First-principles data

iron boride FeB [Cmcm] | r2SCAN | unit cell volume (8 atoms) 64.48 Å³
AsNO [I2₁2₁2₁] | PBEsol | unit cell volume 180.9 Å³ | number of atoms in the cell 12 | volume per atom 15.08 Å³
strontium yttrium copper oxide Sr₂YCu₃O₆ [P4/mmm] | PBEsol | unit cell volume (Z = 1) 161.8 Å³ | volume per atom 13.49 Å³
intermetallic CuAg₂Sn₄ [C2/m] | HSE06 | unit cell volume (Z = 2) 311.1 Å³